* TaPd2Ni intermetallic (P4/mmm), (001) biaxial strain, ε = -1.2%: HSE06 lowest zone-centre optic mode frequency (negative when imaginary) 104.4 1/cm
* K2ZrTaN6 (Fm-3m): MACE-MPA-0 (machine-learned potential) lowest zone-centre optic mode frequency (negative when imaginary) 94.39 1/cm